1. double perovskite Lu2MnNiO6: r2SCAN+U site-resolved magnetic moment (Ni) 1.65 Bohr magnetons, site-resolved magnetic moment (Mn) 2.70 Bohr magnetons
2. Cs3VCl7 in P4/mbm: r2SCAN+U+rVV10 site-resolved magnetic moment (V) 0.97 Bohr magnetons
3. CrIrSe4 in P21/c: r2SCAN site-resolved magnetic moment (Cr) 2.47 Bohr magnetons, site-resolved magnetic moment (Ir) -0.16 Bohr magnetons
4. Fe2GaSi in Pm-3m: r2SCAN site-resolved magnetic moment (Fe) 0.15 Bohr magnetons